Simulation summary

With r²SCAN, we obtain for trigonal La-Ni-In compound La9Ni2In3 in P-3m1 a unit cell volume (14 atoms) of 443.2 Å³. Calculations on hexagonal Mn-Al-Ga compound MnAl6Ga2 in P-62m with DFT-LDA yield a unit cell volume (Z = 1) of 135.4 Å³ and a volume per atom of 15.04 Å³. Calculations on trigonal NaLiCeF6 (sodium lithium cerium fluoride) in P-31c with r²SCAN yield a unit cell volume (18 atoms) of 249.7 Å³. Calculations on CaMg2S3 in C2/c with r²SCAN yield a unit cell volume (24 atoms) of 467.6 Å³ and a volume per atom of 19.48 Å³. With r²SCAN, we obtain for monoclinic ZrMgSi2O7 in C2 a unit cell volume (22 atoms) of 252.4 Å³. With GGA-PBEsol, we obtain for tetragonal Fe4Ge (iron germanide) in I4/m a unit cell volume (10 atoms) of 113.2 Å³. With MACE-MPA-0 (machine-learned potential), we obtain for monoclinic Na3Li2InO4 (sodium lithium indium oxide) in C2 a unit cell volume (20 atoms) of 294.7 Å³. With PET-MAD-S 1.6+D3(BJ) (machine-learned potential), we obtain for rhombohedral HfSiC2 in R3m a unit cell volume (hexagonal axes, Z = 3) of 155.6 Å³.